Computed values

r²SCAN with spin–orbit coupling gives orthorhombic PdBaS2 (Cmcm) (remark: The undoped crystal's own electrons and holes change the coefficient by 10 μV/K or more up to 10¹⁸ per cm³ at 300 K, up to 10¹⁹ at 600 K and up to 10²⁰ at 900 K, and the second set's often at heavier doping and lower temperature too. Those values, of which some even have their sign reversed, hang on the gap, and on giving electrons and holes the same relaxation time. r2SCAN usually makes a gap too narrow. HSE06 gives these bands a gap of 1.19 eV) an electrical conductivity per relaxation time σ/τ of the undoped material at 300 K of 0.0064 ×10¹⁸ per Ω m s, an electrical conductivity per relaxation time σ/τ of the undoped material at 600 K of 0.37 ×10¹⁸ per Ω m s and an electrical conductivity per relaxation time σ/τ of the undoped material at 900 K of 1.9 ×10¹⁸ per Ω m s.